DFT results

Ni₂MoP₃ [P-6m2] / r²SCAN / M_tot per f.u.: 0.00 Bohr magnetons
Pb₂FeMoLa₂ [P-4m2] / PBE (remark: another spin order may be lower) / M_tot per f.u.: 1.90 Bohr magnetons
Ba₃CS [C2/m] / r²SCAN (remark: the magnetic order is undecided) / M_tot per f.u.: 0.78 Bohr magnetons
MnCuBa₂F₉ [P2₁] / PBE+U (remark: another spin order may be lower) / M_tot per f.u.: 3.00 Bohr magnetons
NaLi2Au4 [I4/mmm] / r²SCAN / M_tot per f.u.: 0.00 Bohr magnetons
Ru₃Zr₃SiAs₂ [P-62m] / r²SCAN / M_tot per f.u.: 0.00 Bohr magnetons
Fe₃TlTe₃ [P2₁/m] / r²SCAN / M_tot per f.u.: 0.00 Bohr magnetons
GdAlWO6 [Pna21] / r²SCAN (remark: the magnetic order is undecided) / M_tot per f.u.: 0.00 Bohr magnetons
V₂FeTeO₅ [Cm] / rVV10 (remark: another spin order may be lower) / M_tot per f.u.: 3.80 Bohr magnetons
SnCu₂Tl₂Se₄ [Fmm2] / r2SCAN+rVV10 / M_tot per f.u.: 0.00 Bohr magnetons
Lu5Ge3 [P63/mcm] / r²SCAN / M_tot per f.u.: 0.00 Bohr magnetons
GaSn2Br5 [I4/mcm] / r2SCAN+rVV10 / M_tot per f.u.: 0.00 Bohr magnetons